We ran r2SCAN meta-GGA on YZr2AlN (Cmcm, #63) and found that its net magnetization is 0.00 μ_B/atom.

When PdBi2 (P-3m1, #164) is calculated with r2SCAN+rVV10, the crystallographic density Dx is 11.25 g cm⁻³, the cohesive energy per atom is 3.33 eV/atom and the density of states at the Fermi level is 0.544 per eV per atom. In the lab, PdBi2 (α, C2/m) shows a density of 11.65 g/cm³ (X-ray density).

We ran HSE06 hybrid DFT on AuScO2 (R-3m) and found that its net magnetization is 0.00 μ_B/atom.

When LiCu5O8 (I-4m2) is calculated with r2SCAN meta-GGA, the volume per atom is 9.8 Å3/atom.

When NaAsS2 (Pm, #6) is calculated with r2SCAN+rVV10, the E_f is -0.69 eV/atom.

We ran PET-OMAD-S (machine-learned potential) on InAl2P2As (I-4m2, #119) ((001)-plane biaxial strain: +3%) and found that its strain energy per atom is 12.09 meV per atom and its avg. in-plane stress (+ = tension) is 2.777 GPa.

We ran r2SCAN meta-GGA on PuAu2Si2 (I4/mmm, #139) and found that its maximum local magnetic moment is 5.13 μB, its magnetization is 0.00 T and its absolute DOS spin polarization at EF is 0.0 %.

We ran r2SCAN+rVV10 on Pt2SnTe2 (C2/m, #12) and found that its net magnetization is 0.00 μ_B/atom.

We ran DFT (PBEsol) on SnSiC2 (R3m) and found that its lowest optical-branch frequency at the BZ center (negative for an imaginary mode) is 167.3 1/cm and its relative permittivity εr (electronic contribution, averaged over directions) is 8.349.

When BePdS2 (P42/mmc, #131) is calculated with HSE06 hybrid DFT, the E_f is -0.86 eV/atom.

When Mn2FeBe3 (R-3m) is calculated with DFT (PBE), the volume per atom is 9.5 Å3/atom.

We ran r2SCAN meta-GGA on BeB2C2 (Pmmn, #59) and found that its volume per atom is 7.8 Å3/atom.